CdInPS (R3m), Li on Cd's site | r2SCAN+rVV10 with HSE06 band edges (remark: further charges may be stable) | zero phonon line (electron capture at charge 0): 1.30 eV | relaxation energy (electron capture at charge 0): 0.57 eV | mean phonon energy (electron capture at charge 0): 23 meV | lower bound on the Huang Rhys factor (electron capture at charge 0): 24.5 | classical barrier to nonradiative capture (electron capture at charge 0): 0.24 eV | emission peak if radiative (electron capture at charge 0): 0.74 eV
monoclinic SrCuSbOSe2 (P2_1/m), point defect F(Se), 2e site (0.58, 0.25, 0.71) | r2SCAN with HSE06 band edges | zero phonon line (hole capture at charge -1): 0.94 eV | relaxation energy (hole capture at charge -1): 0.47 eV | mean phonon energy (hole capture at charge -1): 15 meV | lower bound on the Huang Rhys factor (hole capture at charge -1): 32.4 | classical barrier to nonradiative capture (hole capture at charge -1): 0.11 eV | emission peak if radiative (hole capture at charge -1): 0.46 eV
orthorhombic InAlN2 (Pna2_1), point defect Mn(In) | r2SCAN with HSE06 band edges | zero phonon line (hole capture at charge 0): 1.43 eV | relaxation energy (hole capture at charge 0): 0.49 eV | mean phonon energy (hole capture at charge 0): 62 meV | lower bound on the Huang Rhys factor (hole capture at charge 0): 7.9 | classical barrier to nonradiative capture (hole capture at charge 0): 0.44 eV | emission peak if radiative (hole capture at charge 0): 0.93 eV
tetragonal BaSe3 (P-42_1m), point defect N(Se), Wyck. 2c, x/a = 0, y/b = 0.5, z/c = 0.17 | r2SCAN+rVV10 with HSE06 band edges | zero phonon line (hole capture at charge -1): 1.13 eV | relaxation energy (hole capture at charge -1): 0.45 eV | mean phonon energy (hole capture at charge -1): 25 meV | lower bound on the Huang Rhys factor (hole capture at charge -1): 18.1 | classical barrier to nonradiative capture (hole capture at charge -1): 0.26 eV | emission peak if radiative (hole capture at charge -1): 0.68 eV
rhombohedral In6MoO12 (R-3), point defect In(i) | r2SCAN with HSE06 band edges (remark: further charges may be stable) | zero phonon line (hole capture at charge +2): 2.68 eV | relaxation energy (hole capture at charge +2): 0.89 eV | mean phonon energy (hole capture at charge +2): 66 meV | classical barrier to nonradiative capture (hole capture at charge +2): 0.90 eV | emission peak if radiative (hole capture at charge +2): 1.79 eV | emission width at 300 K (hole capture at charge +2): 0.62 eV
sinoite (Si2ON2), point defect Sc(Si) | r2SCAN with HSE06 band edges (remark: further charges may be stable) | zero phonon line (electron capture at charge 0): 5.21 eV | relaxation energy (electron capture at charge 0): 1.07 eV | mean phonon energy (electron capture at charge 0): 85 meV | lower bound on the Huang Rhys factor (electron capture at charge 0): 12.6 | classical barrier to nonradiative capture (electron capture at charge 0): 3.99 eV | emission peak if radiative (electron capture at charge 0): 4.14 eV
Cu2HfTe2S (C2/m), Cu on Hf's site | r2SCAN with HSE06 band edges (remark: further charges may be stable) | zero phonon line (electron capture at charge -1): 0.24 eV | relaxation energy (electron capture at charge -1): 0.19 eV | mean phonon energy (electron capture at charge -1): 9 meV | lower bound on the Huang Rhys factor (electron capture at charge -1): 21.7 | classical barrier to nonradiative capture (electron capture at charge -1): 0.00 eV
cubic HfV2O7 (Pa-3), point defect Hf(i) | r2SCAN with HSE06 band edges (remark: further charges may be stable) | zero phonon line (hole capture at charge +3): 2.33 eV | relaxation energy (hole capture at charge +3): 0.82 eV | mean phonon energy (hole capture at charge +3): 87 meV | lower bound on the Huang Rhys factor (hole capture at charge +3): 9.4 | classical barrier to nonradiative capture (hole capture at charge +3): 0.70 eV | emission peak if radiative (hole capture at charge +3): 1.51 eV
cubic Ca3In2Si3O12 (Ia-3d), point defect v(Ca) | r2SCAN with HSE06 band edges (remark: further charges may be stable) | zero phonon line (electron capture at charge -1): 3.47 eV | relaxation energy (electron capture at charge -1): 1.31 eV | mean phonon energy (electron capture at charge -1): 66 meV | lower bound on the Huang Rhys factor (electron capture at charge -1): 19.8 | classical barrier to nonradiative capture (electron capture at charge -1): 0.89 eV | emission peak if radiative (electron capture at charge -1): 2.16 eV
orthorhombic MgTe2O5 (Pbcn), point defect O(i) | r2SCAN with HSE06 band edges (remark: further charges may be stable) | zero phonon line (electron capture at charge -1): 1.95 eV | relaxation energy (electron capture at charge -1): 0.68 eV | emission peak if radiative (electron capture at charge -1): 1.28 eV | emission width at 300 K (electron capture at charge -1): 0.62 eV
In7AlP8 (F-43m), In vacancy, site 4a at 0 0 0 | r2SCAN+rVV10 with HSE06 band edges (remark: further charges may be stable) | zero phonon line (hole capture at charge 0): 1.38 eV | relaxation energy (hole capture at charge 0): 0.24 eV | mean phonon energy (hole capture at charge 0): 23 meV | emission peak if radiative (hole capture at charge 0): 1.15 eV
monoclinic Ag2B2SeS3 (C2), point defect v(S), Wyck. 4c, x/a = 0.26, y/b = 0.22, z/c = 0.35 | r2SCAN with HSE06 band edges | zero phonon line (electron capture at charge +2): 1.54 eV | relaxation energy (electron capture at charge +2): 0.34 eV | mean phonon energy (electron capture at charge +2): 28 meV | classical barrier to nonradiative capture (electron capture at charge +2): 1.03 eV | emission peak if radiative (electron capture at charge +2): 1.19 eV | emission width at 300 K (electron capture at charge +2): 0.33 eV